DFT results

With DFT-r2SCAN, we obtain for KTaS2 in P63/mmc a total spin moment of 0.00 μB per formula unit. With optB86b-vdW+SOC, we obtain for tetragonal Co2VTiSb2 in P-4m2, tetragonal (remark: another spin order may be lower) a total magnetic moment of 1.01 μB/formula unit. Calculations on rutile SnO2 in P42/mnm, tetragonal with r2SCAN+rVV10 yield a magnetic moment of 0.00 μB per formula unit. With DFT-r2SCAN, we obtain for hexagonal Al31V64C32Sb in P-6m2, hexagonal a total magnetization per formula unit of 0.00 μB.